When Ba2NF in R-3m (at 4 GPa) is calculated with DFT (PBEsol) (remark: doubtful), the static dielectric constant is 255.5. When Y2Pd2Si (yttrium palladium silicide) in C2/c is calculated with r2SCAN meta-GGA, the shear modulus is 31.4 GPa, the Young's modulus is 85.8 GPa, the Poisson ratio is 0.37, the density is 6.99 g/cm³, the hydrostatic bulk modulus is 108 GPa and the universal anisotropy index is 2.5. When Ba2PtAg3Sn4 in P-4m2 is calculated with r2SCAN meta-GGA, the electrons per atom (filled shells, Sn 5s) is 1.6, the band centre from the Fermi level (filled shells, Sn 5s) is -7.30 eV, the electrons per atom (filled shells, Sn 5p) is 3.2 and the band centre from the Fermi level (filled shells, Sn 5p) is -2.51 eV. When La2MgRh3Si4 (lanthanum magnesium rhodium silicide) in P-4m2 is calculated with r2SCAN meta-GGA, the plasma frequency is 3.79 eV, the rms Fermi velocity is 4.17 ×10⁵ m/s, the resistivity times mean free path is 15.1 ×10⁻¹⁶ Ω m², the lowest plasma frequency is 2.20 eV, the highest plasma frequency is 4.38 eV and the resistivity times mean free path along best axis is 11.8 ×10⁻¹⁶ Ω m². We ran DFT (PBEsol) on Cs2SnClBr5 in I4mm (at the lattice parameters of Cs2GeClBr5) and found that its lowest optical phonon at the zone centre (negative if imaginary) is 33.83 cm⁻¹. We ran DFT (PBEsol) on intermetallic Ag3Cu4 in I4mm and found that its density of states within about 0.4 eV of the Fermi level is 0.287 states/eV per atom. In experiments on GaSb (cubic, F-43m) at ambient pressure, the Young's modulus is 76 GPa (298 K), the C12 is 40.4 GPa (298 K) and the C44 is 43.2 GPa. In experiments on GaSb (zincblende, F-43m) at ambient pressure, the shear modulus is 35.4 GPa (isotropic polycrystal average) and the C11 is 88.3 GPa (300 K). We ran DFT (PBEsol) on zinc-blende GaSb in F-43m (at 1 GPa) and found that its shear modulus (Hill average) is 32.38 GPa, its Young's modulus (Hill average) is 81.70 GPa, its elastic constant C11 is 87.00 GPa, its elastic constant C12 is 42.17 GPa and its elastic constant C44 is 41.44 GPa. We ran r2SCAN meta-GGA on intermetallic Hf2TiPt in P4/mmm and found that its quadrupole coupling size (Ti) is 26.3 MHz and its highest NQR line (Ti) is 5.64 MHz. We ran r²SCAN+rVV10 on orthorhombic Bi2TeO6(110)/orthorhombic InI(111) and found that its work of separation is 0.82 J/m², its shortest distance across is 2.02 Å and its interface dipole is -0.12 eV. When tetragonal Hf3Si2(110)/monoclinic MgV2O6(201) is calculated with r²SCAN+rVV10, the shortest distance across is 2.04 Å and the interface dipole is -1.81 eV. We ran r²SCAN+U on CrV2O6 (chromium vanadium oxide) in P-1 and found that its elastic constant (C44) is 39.6 GPa, its elastic constant (C55) is 40.0 GPa, its elastic constant (C66) is 50.0 GPa, its elastic constant (C14) is -8.8 GPa, its elastic constant (C15) is 0.6 GPa and its elastic constant (C16) is 10.6 GPa. We ran r²SCAN+rVV10 on NdTe2 in P4/nmm and found that its electrons per atom (filled shells, Nd 5d) is 2.0, its electrons per atom (filled shells, Te 5s) is 1.8, its band centre from the Fermi level (filled shells, Te 5s) is -11.52 eV, its electrons per atom (filled shells, Te 5p) is 4.4 and its band centre from the Fermi level (filled shells, Te 5p) is -3.17 eV. We ran DFT (PBEsol) on MgSn2As2 in Cmc21 and found that its lowest optical phonon at the zone centre (negative if imaginary) is 43.79 cm⁻¹. When Ir2B3 (iridium boride) in P63/mmc is calculated with HSE06 hybrid DFT, the lowest optical phonon at the zone centre (negative if imaginary) is 78.16 cm⁻¹. We ran HSE06 hybrid DFT on intermetallic TiRhCu in I4mm and found that its density of states within about 0.2 eV of the Fermi level is 0.202 states/eV per atom and its mean Fermi velocity is 4.526 10⁵ m/s. When K3Tl3SnBr8 (potassium thallium tin bromide) in R-3m is calculated with r²SCAN with spin–orbit coupling, the valence spin splitting is 0.00 meV, the valence spin splitting coefficient α is 0.00 eV Å, the conduction spin splitting is 0.00 meV and the conduction spin splitting coefficient α is 0.00 eV Å. When Ir4Ga8B (iridium gallium boride) in I41/acd is calculated with r2SCAN meta-GGA, the bulk modulus is 182 GPa. We ran r²SCAN+rVV10 on kotulskite (PdTe) in P63/mmc and found that its net magnetic moment is 0.00 μB per atom. We ran r2SCAN meta-GGA on Gd3Pd2 in P21/c and found that its formation energy is -0.66 eV per atom. We ran r2SCAN meta-GGA on intermetallic AgAuSn8 in C222 (biaxial ε_∥ = +2%, (100) plane) and found that its computed band gap is 0.00 eV. When SrYCuTeS2 in Cmcm is calculated with r²SCAN+rVV10 (remark: elastically unstable), the elastic constant (C11) is 132 GPa, the elastic constant (C12) is 31.4 GPa, the elastic constant (C13) is 13.2 GPa, the elastic constant (C22) is 65.5 GPa, the elastic constant (C23) is 23.2 GPa and the elastic constant (C33) is 89.3 GPa. When FrCsAgInCl6 in F-43m is calculated with WC, the computed band gap is 0.93 eV. When CaAg4P2 (calcium silver phosphide) in Cmmm is calculated with r2SCAN meta-GGA, the formation energy is -0.35 eV per atom. When hole-type charge carriers in strontium monofluorophosphate in P21/c is calculated with HSE06 with spin–orbit coupling (remark: The holes are so heavy that they may hop rather than move in bands, which the calculation assumes), the Seebeck coefficient at 900 K (doping 1e+18 per cm³) is 854 μV/K, the Seebeck coefficient at 900 K (doping 1e+19 per cm³) is 656 μV/K, the Seebeck coefficient at 900 K (doping 1e+20 per cm³) is 458 μV/K and the Seebeck coefficient at 900 K (doping 1e+21 per cm³) is 259 μV/K. When a L21 HfPd2Sn(110) slab (4.6 Å thick layer) is calculated with HSE06 hybrid DFT, the computed band gap is 0.00 eV. We ran HSE06 hybrid DFT on a vacancy of Se next to a vacancy of Zn in zinc-blende ZnSe in F-43m (remark: the host may rearrange around v_Se–v_Zn(+2); the host may rearrange around v_Zn(+1)) and found that its binding energy (positive if they attract) (Fermi level at the valence band's top) is 0.93 eV. We ran HSE06 hybrid DFT on Ga substituting for W in monoclinic zinc tungstate (12.5% Ga substitution) and found that its computed widest gap near the Fermi level is 1.799 eV, its computed gap between filled and empty levels is 0.156 eV, its net spin moment of the cell is 3 μB and its largest spin moment on one atom is 0.837 μB. In the lab, FeBeSi (Γ) shows a density of 5.13 g/cm³. When FeBeSi (iron beryllium silicide) in Fdd2 is calculated with r2SCAN meta-GGA, the density is 5.38 g/cm³, the energy above competing phases is -12 meV/atom and the cohesive energy is 4.65 eV/atom. We ran r2SCAN meta-GGA on ZrNbB3 (zirconium niobium boride) in Cmcm and found that its mean interband ε2 from 800 to 2500 nm is 34. When VNbC2 in Pmm2 is calculated with r2SCAN meta-GGA, the formation energy is -0.16 eV per atom. When a vacancy on the Se sublattice in AgCu2TaSe4 (silver copper tantalum selenide) in P-42m is calculated with DD-RSH-CAM, the transition level above valence band (+1/0) is 0.22 eV, the transition level below conduction band (+1/0) is 2.59 eV, the transition level above valence band (0/-1) is 2.71 eV and the transition level below conduction band (0/-1) is 0.10 eV. We ran r²SCAN+rVV10 on ScSbSe2 in P21/m and found that its computed band gap is 0.79 eV.